Computed values

Formula & Space group & Method & Remark & Magnetic moment per formula unit [μB] \\
\hline
DyFe3B2 & P6/mmm & DFT-r2SCAN & another spin order may be lower & 9.90 \\
Ca$_3$Al$_2$Ge$_2$ & #71 & DFT-r2SCAN & - & 0.00 \\
Co$_2$Ge (dicobalt germanide) & #62 & DFT-r2SCAN & - & 1.73 \\
Li$_4$Ba$_3$As$_4$ & #71 & DFT-PBE & - & 0.00 \\